Calculated properties

Crystal	Symmetry	System	Theory	Result
yttrium gallium sulfide Y<sub>3</sub>GaS	P2<sub>1</sub>/m	-	r2SCAN+rVV10	shortest Y–S distance 2.72 Å; shortest Y–Ga distance 2.94 Å
manganese scandium indium bromide MnScInBr<sub>6</sub>	P312	-	r2SCAN + SOC	magneto-crystalline anisotropy energy density K<sub>MCA</sub> -0.0055 MJ/m³; MCA energy -0.0098 meV per magnetic atom
Bi<sub>2</sub>OS<sub>2</sub>	P4/nmm	(1 0 0) facet, top layer Bi<sub>2</sub>OS<sub>2</sub>, then Bi<sub>2</sub>OS<sub>2</sub>, from the bulk band edges	r2SCAN+rVV10	conduction band minimum below the vacuum level 4.08 eV
lithium yttrium plutonium sulfide Li<sub>3</sub>Y<sub>2</sub>PuS<sub>6</sub>	C2/m	-	r2SCAN meta-GGA	E above hull 6 meV atom⁻¹; cohesive energy (E<sub>coh</sub>) 4.88 eV per atom; mass density 4.22 g/cm3; ΔH<sub>f</sub> (incl. SOC) -2.043 eV per atom
barium copper sulfide Ba<sub>2</sub>Cu<sub>2</sub>S<sub>3</sub>	C2/m	-	r2SCAN+rVV10	shortest Cu–S distance 2.27 Å; shortest Ba–S distance 3.06 Å
lanthanum gold sulfide LaAuS<sub>2</sub>	Pbcm	Y substitutional on La, substitution level 1/8	r2SCAN meta-GGA	unit cell dimension a 6.319 Å; lattice parameter b 7.341 Å; unit-cell parameter c 7.853 Å; average distance from the dopant site to its 11 nearest neighbors 3.145 Å; relative variation of the volume per atom -1.225 %
SnO on GaGeTe	-	-	HSE06 with r2SCAN's spin-orbit shift	calculated band gap of GaGeTe 1.58 eV; calculated band gap of SnO 3.96 eV
Sc6MgIn5	Immm	-	r2SCAN meta-GGA	incompressibility 70 GPa
ScIr<sub>2</sub>SiB	I4mm	-	r2SCAN meta-GGA	2p orbital population per B atom (occupied states) 2.7; band center ε_2p − E<sub>F</sub> of occupied B states -4.63 eV
RbNbS2	P63/mmc	-	r2SCAN+rVV10	formation energy from the elements -1.37 eV per atom
TiH<sub>2</sub>(101) on top of Ba<sub>2</sub>PdF<sub>6</sub>(111)	-	-	r2SCAN+rVV10	shortest distance across the interface 1.87 Å; interfacial dipole 1.38 eV
intermetallic BaCaPd	P2<sub>1</sub>/m	-	r2SCAN meta-GGA	V<sub>zz</sub>(Ba) -6.43 ×10²¹ V/m²; quadrupole asymmetry parameter for barium 0.76; magnitude of the Ba quadrupole coupling constant 36.7 MHz; highest NQR transition frequency for Ba 20.1 MHz; V<sub>zz</sub>(Ca) 2.90 ×10²¹ V/m²; quadrupole asymmetry parameter for calcium 0.17